Calculated properties

1. Ti2Pd2GeSi (space group R3m), -1.2% biaxial strain in the (0001) plane: r2SCAN meta-GGA energy relative to the unstrained structure 4.487 meV atom⁻¹, mean biaxial stress (tension positive) -3.585 GPa
2. Mo3Pt5 (space group Pmm2), +2.4% uniaxial strain along [100]: PET-OMat-S (machine-learned potential) energy relative to the unstrained structure 4.906 meV atom⁻¹, uniaxial stress σ (positive in tension) 4.244 GPa
3. wurtzite zinc telluride, (11-20) plane strained biaxially by +1%: bond-order (force field) energy relative to the unstrained structure 1.534 meV atom⁻¹, mean biaxial stress (tension positive) 0.885 GPa
4. Be2SnSiP4 (space group I-4, tetragonal), (001) plane strained biaxially by +3%: MACE-MPA-0 (machine-learned potential) energy relative to the unstrained structure 11.53 meV atom⁻¹, mean biaxial stress (tension positive) 3.242 GPa
5. Mn2Ni4PtPd (space group Pmmm), +2.25% biaxial strain in the (001) plane: MACE-MPA-0 (machine-learned potential) energy relative to the unstrained structure 9.063 meV atom⁻¹, mean biaxial stress (tension positive) 4.823 GPa
6. Y3LuB4 (space group Cm, monoclinic), (001) in-plane biaxial strain of +1.6%, no out-of-plane cell relaxation: MACE-MPA-0 (machine-learned potential) energy relative to the unstrained structure 6.614 meV atom⁻¹, mean biaxial stress (tension positive) 3.553 GPa
7. Cs3Ag2I (space group P4/mmm, tetragonal), +1.5% [100] uniaxial strain: r2SCAN meta-GGA energy relative to the unstrained structure 0.422 meV atom⁻¹, uniaxial stress σ (positive in tension) 0.223 GPa
8. Nb3TeI7 (space group P3m1), +0.8% uniaxial strain along [11-20]: rev-vdW-DF2 energy relative to the unstrained structure 0.430 meV atom⁻¹, uniaxial stress σ (positive in tension) 0.601 GPa
9. Mg2SnS4 (space group I-42m, tetragonal), (100) in-plane biaxial strain of +3.6%, no out-of-plane cell relaxation: DFT-LDA energy relative to the unstrained structure 12.41 meV atom⁻¹, mean biaxial stress (tension positive) 2.146 GPa
10. Co3Ga (space group Pm-3m, cubic), (001) plane strained biaxially by +1%: SevenNet-l3i5 (machine-learned potential) energy relative to the unstrained structure 0.578 meV atom⁻¹, mean biaxial stress (tension positive) 0.765 GPa
11. NaZn2GaO4 (space group I-42m), +1% biaxial strain in the (110) plane: DFT (PBEsol) energy relative to the unstrained structure 1.174 meV atom⁻¹, mean biaxial stress (tension positive) 1.551 GPa
12. fcc iridium (space group Fm-3m, cubic), -2.25% [111] uniaxial strain: PET-OMAD-S (machine-learned potential) energy relative to the unstrained structure 16.48 meV atom⁻¹, uniaxial stress σ (positive in tension) -16.77 GPa
13. stibnite antimony sulfide (space group Pnma, orthorhombic), (001) plane strained biaxially by +3%: PET-OMat-S+D3(BJ) (machine-learned potential) energy relative to the unstrained structure 7.821 meV atom⁻¹, mean biaxial stress (tension positive) 1.698 GPa
14. chalcopyrite copper gallium telluride, +3% [110] uniaxial strain: r²SCAN+SOC energy relative to the unstrained structure 5.423 meV atom⁻¹, uniaxial stress σ (positive in tension) 2.083 GPa
15. Ga4Al2N3AsP2 (space group R3), +2.4% biaxial strain in the (0001) plane, other dimensions held: MACE-MPA-0 (machine-learned potential) energy relative to the unstrained structure 10.11 meV atom⁻¹, mean biaxial stress (tension positive) 4.128 GPa
16. AgPS (space group Pnma), +1.5% shear strain between [010] and [100]: TM energy relative to the unstrained structure -0.126 meV atom⁻¹, shear stress τ -0.115 GPa
17. Ga2AlN3 (space group P3m1, trigonal), (0001) plane strained biaxially by -2%: r2SCAN meta-GGA energy relative to the unstrained structure 13.80 meV atom⁻¹, mean biaxial stress (tension positive) -9.969 GPa
18. actinium(III) oxide (space group P-3m1, trigonal), (0001) in-plane biaxial strain of -3%, no out-of-plane cell relaxation: PET-OMat-S (machine-learned potential) energy relative to the unstrained structure 32.01 meV atom⁻¹, mean biaxial stress (tension positive) -9.816 GPa
19. Ge3Si2C (space group Cm, monoclinic), (001) plane strained biaxially by +2%: GFN1-xTB (tight binding) energy relative to the unstrained structure 7.868 meV atom⁻¹, mean biaxial stress (tension positive) 3.335 GPa
20. BaZnO2 (space group Cmcm), +2% biaxial strain in the (010) plane: PET-OMAD-S (machine-learned potential) energy relative to the unstrained structure 5.471 meV atom⁻¹, mean biaxial stress (tension positive) 2.855 GPa
21. 2H-WSe2 (space group P63/mmc), +2.25% biaxial strain in the (0001) plane, other dimensions held: r²SCAN+D3(BJ) energy relative to the unstrained structure 14.97 meV atom⁻¹, mean biaxial stress (tension positive) 5.057 GPa
22. bismuthinite (Bi2S3) (space group Pnma), -1.6% uniaxial strain along [001]: DFT-LDA energy relative to the unstrained structure 1.193 meV atom⁻¹, uniaxial stress σ (positive in tension) -0.994 GPa
23. Ti3Cu4 (space group I4/mmm, tetragonal), (001) plane strained biaxially by -2.4%: PET-OMat-S (machine-learned potential) energy relative to the unstrained structure 9.765 meV atom⁻¹, mean biaxial stress (tension positive) -4.507 GPa
24. nickel trialuminide (space group Pmmm, orthorhombic), (010) plane strained biaxially by -1.6%: PET-OMAD-S (machine-learned potential) energy relative to the unstrained structure 4.640 meV atom⁻¹, mean biaxial stress (tension positive) -3.435 GPa
25. In3ScO6 (space group R-3, rhombohedral), applied [11-20]–[0001] shear of +1.8%: PET-OMat-S (machine-learned potential) energy relative to the unstrained structure 0.837 meV atom⁻¹, shear stress τ 1.101 GPa
26. ordered Hg0.75Mg0.25S (space group Amm2, orthorhombic), applied [001]–[010] shear of +1.2%: DFT (PBEsol) energy relative to the unstrained structure 0.263 meV atom⁻¹, shear stress τ 0.284 GPa
27. CaAg3Ga2 (space group Cmmm, orthorhombic), (001) plane strained biaxially by +2%: HSE06 hybrid DFT (remark: doubtful) energy relative to the unstrained structure 6.230 meV atom⁻¹
28. Pb2SiGe2 (space group Cm), +2% uniaxial strain along [100]: DFT (PBEsol) energy relative to the unstrained structure 2.380 meV atom⁻¹, uniaxial stress σ (positive in tension) 1.341 GPa
29. CdHg3STe3 (space group Amm2, orthorhombic), (001) in-plane biaxial strain of +2%, no out-of-plane cell relaxation: DFT (PBEsol) energy relative to the unstrained structure 6.944 meV atom⁻¹, mean biaxial stress (tension positive) 1.718 GPa
30. BaEu2Cu6Al3 (space group C2/m, monoclinic), (010) plane strained biaxially by +2.4%: PET-OMat-S (machine-learned potential) energy relative to the unstrained structure 7.561 meV atom⁻¹, mean biaxial stress (tension positive) 2.220 GPa
31. Ti2BiSb3 (space group Fmm2, orthorhombic), (001) plane strained biaxially by -0.5%: PET-OMAD-S (machine-learned potential) energy relative to the unstrained structure 0.709 meV atom⁻¹, mean biaxial stress (tension positive) -1.018 GPa
32. V2Ni (space group Fmmm, orthorhombic), (010) plane strained biaxially by -1%: MEAM (force field) (remark: doubtful: it relaxed to a cell whose proportions differ from the given one's by over 8%) energy relative to the unstrained structure 3.079 meV atom⁻¹, mean biaxial stress (tension positive) -3.923 GPa